First-principles data

[LDA] Co4V3HfSi4 (Pm) (remark: doubtful: it includes the strain energy of another functional's geometry): formation enthalpy = -0.72 eV atom⁻¹
[r2SCAN+U+rVV10] FePbCa2Cl8 (P2/m): formation enthalpy = -1.97 eV atom⁻¹
[r2SCAN] HgAl2O4 (I-4): formation enthalpy = -2.38 eV atom⁻¹
[MS2] Pd2MnSn (Fm-3m): formation enthalpy = -0.50 eV atom⁻¹